Calculated properties

formula	space group	system	method	remark	result
Pd13Ag3	Amm2, orthorhombic	Au-for-Pd substitution (AuPd) (site 5 of 7), 1 in 26	SOGGA11	-	mean density of states in a window of roughly ±0.4 eV centred on EF 1.399 states/eV per atom
BaPt6B2	P6/mmm, hexagonal	-	r2SCAN	-	Ba-site Vzz 14.0 ×10²¹ V/m²; EFG asymmetry parameter η at the Ba site 0.00; size of the Ba NMR quadrupolar coupling CQ 79.8 MHz; highest ν_NQR(Ba) 39.9 MHz; EFG asymmetry parameter η at the B site 0.00
Sr2NdOsO6	C2/m, monoclinic	-	HSE06	4f levels left out	calculated min. direct gap 2.42 eV; calculated energy gap including spin-orbit interaction 2.12 eV
dehydroxylated pyrophyllite (Al2Si4O11)	P-1, triclinic	interstitial O (O_i), in the growth that favours it most	r2SCAN+rVV10 with HSE06 band edges	further charges may be stable	energy of formation for net charge 0 with the electron chemical potential at the VBM 1.73 eV; energy of formation for net charge -1 with the electron chemical potential at the VBM 4.07 eV; energy of formation for net charge -2 with the electron chemical potential at the VBM 7.71 eV
Ni2Ga2Al	P-3m1	-	vdW-DF2	doubtful: it includes the strain energy of another functional's geometry	enthalpy of formation -0.26 eV atom⁻¹
PdPtZn	Pm	-	r2SCAN	-	partial DOS of Pd 4d states at EF per eV and Pd atom 0.31; partial DOS of Pt 5d states at EF per eV and Pt atom 0.52; partial DOS of Zn 3d states at EF per eV and Zn atom 0.007
Ag2Sn2Te3	P2_1/c, monoclinic	-	r2SCAN+rVV10	-	B0 35 GPa
cubic Gd2O3(110)/trigonal HfS2(0001)	-	-	r2SCAN+rVV10	-	work per unit area to separate the interface into two free surfaces 0.42 J m-2; shortest nearest-neighbour distance across the interface 2.88 Å; interfacial dipole -0.49 eV
MnCu3Au4	Pmma	-	r2SCAN	-	Mn-site Vzz -1.24 ×10²¹ V/m²; EFG asymmetry parameter η at the Mn site 0.14; size of the Mn NMR quadrupolar coupling CQ 9.86 MHz; highest ν_NQR(Mn) 2.95 MHz
MgAg5Al2	I4/mmm	-	r2SCAN	-	density of states at the Fermi energy 0.21 per eV per atom
hexagonal AlB2(0001)/trigonal BeF2(10-10) contact	-	-	r2SCAN+rVV10 with HSE06 band edges	this method failed a lab check: a barrier's change between two metals on one substrate	barrier height ΦBn 3.11 eV; barrier height ΦBp 7.95 eV
CaCu4As2	R-3m, rhombohedral	+4.5% shear strain between [0001] and [1-100]	HSE06	-	calculated E_gap 0.00 eV
VCoIrZn	F-43m, cubic	-	r2SCAN	-	DOS(EF) (with SOC) 0.41 per eV per atom; spin-orbit-corrected cohesive energy E_coh 4.62 eV atom⁻¹
potassium nickel(IV) periodate	P312, trigonal	-	HSE06	-	calculated min. direct gap 3.29 eV; calculated energy gap including spin-orbit interaction 3.25 eV; calculated minimum direct band gap with spin-orbit coupling 3.26 eV
chromium tetraboride	Pnnm, orthorhombic	at 300 K	r2SCAN	metallic, and in good metals electrons carry most of the heat; the lattice part leaves out scattering by electrons, so may be too high	electronic thermal conductivity from the Wiedemann–Franz law at 300 K 47 W m⁻¹ K⁻¹; κL along a 65 W m⁻¹ K⁻¹; b-direction phonon thermal conductivity kph 80 W m⁻¹ K⁻¹; κ_lat (c axis) 73 W m⁻¹ K⁻¹
Ba5Sr	Cm	-	r2SCAN	-	density of states at the Fermi energy 0.38 per eV per atom